{"compound": "amorphous Si55Ta25Sc20 oxynitride with 29% N", "method": "HSE06 hybrid DFT", "remark": "a learned potential made the glass", "calculated band gap (tail states included) [eV]": 3.411}
{"compound": "HfZrNi", "space_group": "Fmmm", "method": "r2SCAN meta-GGA", "44 component of the elastic stiffness tensor in Voigt notation [GPa]": 15.0, "55 component of the elastic stiffness tensor in Voigt notation [GPa]": 40.9, "66 component of the elastic stiffness tensor in Voigt notation [GPa]": 15.4}